{"compound": "co-substituted NiZn (Pt on 2/10 Ni sites, Sb on 4/10 Zn sites)", "method": "DFT-r2SCAN", "remark": "it fails the test of stability", "(V_compound − V_elements)/V_elements [%]": -13.0, "formation enthalpy ΔHf [eV/atom]": -0.150, "decomposition energy (compound minus competing phases) [eV/atom]": 0.18}
{"compound": "Ta2Co6B", "space_group": "Fm-3m", "system": "(111) surface, 8.5 Å film", "method": "PBEsol+DMFT", "Sommerfeld constant [mJ/(mol K²)]": 57.411}
{"compound": "Ag₃Ga₈Mg₃", "space_group": "Immm", "method": "DFT-r2SCAN", "E_hull [meV per atom]": 21, "cohesive energy [eV atom⁻¹]": 2.69, "DOS at the Fermi level [per eV per atom]": 0.20, "band value of the electronic specific heat coefficient [mJ/(mol K²)]": 6.7, "D_calc [g cm⁻³]": 6.28}
{"compound": "F₁₈Sb₃Tl", "space_group": "P3̄", "method": "r2SCAN+rVV10", "entropy of lattice vibrations at 50 K [J/(mol K)]": 75, "entropy of lattice vibrations at 100 K [J/(mol K)]": 194, "entropy of lattice vibrations at 200 K [J/(mol K)]": 407, "entropy of lattice vibrations at 298 K [J/(mol K)]": 570, "entropy of lattice vibrations at 600 K [J/(mol K)]": 911, "entropy of lattice vibrations at 1000 K [J/(mol K)]": 1179}
{"compound": "NiSnSb", "space_group": "F-43m", "method": "PBEsol+DMFT", "Sommerfeld constant [mJ/(mol K²)]": 4.818}
{"compound": "CaMg₂Zn₆", "space_group": "Immm", "method": "DFT-r2SCAN", "E_hull [meV per atom]": 106, "cohesive energy [eV atom⁻¹]": 1.72, "DOS at the Fermi level [per eV per atom]": 0.33, "band value of the electronic specific heat coefficient [mJ/(mol K²)]": 6.93, "D_calc [g cm⁻³]": 4.84}
{"compound": "Co₁₅FeNi₄", "space_group": "P4/mmm", "method": "DFT-r2SCAN", "E_hull [meV per atom]": 37, "cohesive energy [eV atom⁻¹]": 4.71, "DOS at the Fermi level [per eV per atom]": 0.81, "band value of the electronic specific heat coefficient [mJ/(mol K²)]": 38.0, "D_calc [g cm⁻³]": 9.05}
{"compound": "amorphous Hf₀.₇₆Si₀.₂₄O₂", "method": "r2SCAN+rVV10", "remark": "a learned potential made the glass", "lattice vibrational entropy at 300 K [k_B per atom]": 2.26, "phonon zero-point energy [meV per atom]": 76.3}
{"compound": "Pd₄Y₁₁Zn₉", "space_group": "Cmmm", "method": "DFT-r2SCAN", "E_hull [meV per atom]": 36, "cohesive energy [eV atom⁻¹]": 3.67, "DOS at the Fermi level [per eV per atom]": 0.70, "band value of the electronic specific heat coefficient [mJ/(mol K²)]": 39.6, "D_calc [g cm⁻³]": 6.29}
{"compound": "InMg₃Sr₂", "space_group": "R3̄m", "method": "DFT-r2SCAN", "E_hull [meV per atom]": 16, "cohesive energy [eV atom⁻¹]": 2.11, "DOS at the Fermi level [per eV per atom]": 0.64, "band value of the electronic specific heat coefficient [mJ/(mol K²)]": 9.00, "D_calc [g cm⁻³]": 3.34}
{"compound": "Al₃GaP₄", "space_group": "P4̄3m", "method": "DFT-r2SCAN", "entropy of lattice vibrations at 50 K [J/(mol K)]": 9.6, "entropy of lattice vibrations at 100 K [J/(mol K)]": 40.8, "entropy of lattice vibrations at 200 K [J/(mol K)]": 112.0, "entropy of lattice vibrations at 298 K [J/(mol K)]": 172.8, "entropy of lattice vibrations at 600 K [J/(mol K)]": 299.2, "entropy of lattice vibrations at 1000 K [J/(mol K)]": 397.6}
{"compound": "amorphous As37Se34Te29", "method": "r2SCAN+rVV10", "remark": "a learned potential made the glass", "lattice vibrational entropy at 300 K [k_B per atom]": 5.36, "phonon zero-point energy [meV per atom]": 23.3}
{"compound": "LiV4O10", "space_group": "P21", "system": "element: O", "method": "harmonic phonons (r2SCAN+U, with PBEsol+U's Born charges)", "r2SCAN+U top-to-bottom frequency ratio of the first phonon gap (1 if gapless)": 1.02, "r2SCAN+U ZPE [meV per atom]": 74.8, "S_vib (298 K, r2SCAN+U) [J/(mol K)]": 285, "r2SCAN+U harmonic constant-volume heat capacity at 298 K [J/(mol K)]": 272, "normalized first moment of the O-projected phonon density of states (r2SCAN+U) [cm⁻¹]": 432, "average O force constant from r2SCAN with a Hubbard U correction [N/m]": 248}
{"compound": "CaIn₄O₈Sr", "space_group": "R3m", "method": "DFT-r2SCAN", "entropy of lattice vibrations at 50 K [J/(mol K)]": 25, "entropy of lattice vibrations at 100 K [J/(mol K)]": 84, "entropy of lattice vibrations at 200 K [J/(mol K)]": 209, "entropy of lattice vibrations at 298 K [J/(mol K)]": 314, "entropy of lattice vibrations at 600 K [J/(mol K)]": 532, "entropy of lattice vibrations at 1000 K [J/(mol K)]": 704}
{"compound": "NbO₈TaY₂", "space_group": "C2", "method": "DFT-PBEsol", "average high-frequency dielectric constant": 4.840, "linear CTE α_avg (300 K) [ppm/°C]": 7.446, "Grüneisen γ(300 K)": 1.353, "heat capacity Cp at 300 K [J/(mol K)]": 230.0, "S_298.15 [J/(mol K)]": 225.8, "zero-frequency electronic refractive index (directional average)": 2.200}
{"compound": "Al₅CaPd", "space_group": "P4/mmm", "method": "DFT-r2SCAN", "E_hull [meV per atom]": 93, "cohesive energy [eV atom⁻¹]": 3.85, "DOS at the Fermi level [per eV per atom]": 0.26, "band value of the electronic specific heat coefficient [mJ/(mol K²)]": 4.34, "D_calc [g cm⁻³]": 3.64}